Computed values

SCAN+rVV10 run on CsK5Sb2 (P3m1, trigonal) finished: volume of the conventional unit cell = 353.7 Å³, number of formula units Z = 1, volume per atom = 44.21 Å³
SevenNet-0 (machine-learned potential) run on Rb4AuH3 (Fmmm) finished: unit cell volume = 2170 Å³, number of formula units Z = 8
r2SCAN run on CsLiCd3S4 (R3m, rhombohedral) finished: unit cell volume (hexagonal axes, Z = 3) = 695.2 Å³
PBEsol run on GeHf6C6Sn (R3m, rhombohedral) finished: unit cell volume (hexagonal axes) = 703.3 Å³, number of atoms in the cell = 42
PET-OMat-S (machine-learned potential) run on MgAs2 (I4122) finished: unit cell volume = 298.3 Å³, number of atoms in the cell = 12
MS-B86bl run on HfGe3Zr4N2 (Fmmm, orthorhombic) finished: unit cell volume = 704.0 Å³, number of atoms in the cell = 40
SevenNet-0 (machine-learned potential) run on Hf3ZrO8 (Amm2) finished: cell volume = 273.2 Å³, number of formula units Z = 2, volume per atom = 11.39 Å³
PBEsol run on Sr2ZrTiO6 (I4/m, tetragonal) finished: cell volume = 254.4 Å³, number of atoms in the cell = 20
r2SCAN run on BAs3N (P1, triclinic) finished: unit-cell volume = 1577 Å³, number of formula units Z = 14
r2SCAN run on SrCaRh2Zn (Imm2, orthorhombic) finished: unit cell volume = 212.2 Å³, number of atoms in the cell = 10
r2SCAN+rVV10 run on La2Cr2O5N (P1) finished: cell volume (Z = 2) = 231.0 Å³
r2SCAN run on CaMg3Nb5 (C2/m) finished: cell volume (Z = 16) = 3146 Å³
r2SCANh run on Ba15SrZr12Ti4O48 (Cm, monoclinic) finished: volume of the unit cell = 2275 Å³, number of formula units Z = 2
PET-OMat-S (machine-learned potential) run on Sn5S2SeTe2 (I4mm, tetragonal) finished: unit cell volume = 589.8 Å³, number of formula units Z = 2, volume per atom = 29.49 Å³
r2SCAN run on CrB-type YGe (Cmcm) finished: cell volume V = 181.8 Å³, number of atoms in the cell = 8
r2SCAN+U run on AcFe3(BO3)4 (R32, rhombohedral) finished: volume of the conventional unit cell (hexagonal axes) = 631.8 Å³, number of atoms in the cell = 60